First-principles data

Q: What does r2SCAN meta-GGA give for B2 Ga1 Lu1 O6 in R-3, #148?
A: The E_f is -2.83 eV/atom.

Task: estimate the HSE06 hybrid DFT result for a freestanding sheet of Cl2 Mo1 O2 in Cc, #9 (2-layer slab).
Answer: surface electron affinity χ 5.71 eV

Task: estimate the HSE06 hybrid DFT result for Au1 Zr8(100) surface in I4/mmm, #139 (slab thickness = 9.5 Å).
Answer: DOS within ~0.2 eV of E_F 0.871 states/eV per atom

Task: estimate the r2SCAN meta-GGA result for Al5 Mn1 Zr1 in P4/mmm, #123.
Answer: 4d-projected electron count per Zr site in the occupied bands 3.4, band center ε_4d − E_F of occupied Zr states -2.53 eV, 3d-projected electron count per Mn site in the occupied bands 6.1, band center ε_3d − E_F of occupied Mn states -1.85 eV, 3p-projected electron count per Al site in the occupied bands 2.1 and band center ε_3p − E_F of occupied Al states -3.50 eV

Task: estimate the r2SCAN meta-GGA result for Ag12 Al5 Ba2 in R-3m, #166.
Answer: 450 nm reflectance 61 %, 550 nm reflectance 63 %, 633 nm reflectance 67 % and 650 nm reflectance 68 %

Task: estimate the r2SCAN meta-GGA result for As1 Sn1 V6 in Pm-3, #200.
Answer: 450 nm reflectance 58 %, 550 nm reflectance 59 %, 633 nm reflectance 63 % and 650 nm reflectance 63 %

Q: What does HSE06 hybrid DFT give for Cd1 K1 Li1 S2 in P3m1, #156?
A: The computed smallest direct gap is 2.728 eV.

Task: estimate the r²SCAN+rVV10 result for Rh3 V1 in Pm-3m, #221.
Answer: computed E_g 0.00 eV

Task: estimate the r2SCAN meta-GGA result for Ti1 V1 W2 in F-43m, #216.
Answer: atomic volume 15.3 Å³ per atom

Task: estimate the r²SCAN+rVV10 result for an In(110) (I4/mmm)/Rb3AuO(110) (Pm-3m) junction.
Answer: d_min (film–substrate) 2.04 Å and interfacial dipole energy 2.96 eV

Task: estimate the r2SCAN meta-GGA result for Cu2AuSi in Pmm2.
Answer: 3d-projected electron count per Cu site in the occupied bands 9.7, band center ε_3d − E_F of occupied Cu states -3.36 eV, 5d-projected electron count per Au site in the occupied bands 9.7, band center ε_5d − E_F of occupied Au states -5.43 eV, 3p-projected electron count per Si site in the occupied bands 3.1 and band center ε_3p − E_F of occupied Si states -4.64 eV

Q: What does DFT (PBEsol) give for Cd1 K2 S4 Sn1 in I-4, #82?
A: The atomic volume is 28.2 Å³ per atom.

Q: What does r2SCAN meta-GGA give for Ca1 N1 in C2/m, #12 (calculated at 600 K)?
A: The median v_g of heat-carrying phonons along the κ_max direction is 2.8 km/s and the median phonon scattering time for heat-carrying modes in the direction of best heat conduction is 1.6 ps.

Task: estimate the r²SCAN+rVV10 result for a ZrPtGe(100) (Pnma)/Ga2AsP(001) (P-4m2) [zincblende (100)] junction (remark: this method failed a lab check: work of separation).
Answer: W_sep 3.42 J/m^2

Q: What does HSE06 hybrid DFT give for the tellurium vacancy in K1 La1 Te2 in R-3m, #166 (remark: further charges may be stable)?
A: The (2+/+) thermodynamic transition level above the valence band edge is 1.54 eV and the (2+/+) thermodynamic transition level below the conduction band edge is 0.66 eV.

Q: What does r²SCAN with HSE06 band edges give for RhTi on amorphous ZrO2 (remark: a learned potential made the glass; doubtful)?
A: The Schottky barrier to the valence band is 3.89 eV.